DFT (PBEsol) predicts that rhombohedral Sn4Co2Mn [#166] has a cell volume (hexagonal axes, 21 atoms) of 349.1 Å³ and a volume per atom of 16.62 Å³.

r2SCAN+D3(BJ)-ATM gives monoclinic CuLaSrTe3 [#11] a cell volume (Z = 2) of 394.7 Å³.

PET-OMAD-S (machine-learned potential) predicts that orthorhombic Pt3W [#47] has a cell volume of 59.92 Å³, a number of formula units Z of 1 and a volume per atom of 14.98 Å³.

DFT (r2SCAN) gives tetragonal Ni2AcAs2 [#139] a cell volume (30 atoms) of 543.3 Å³.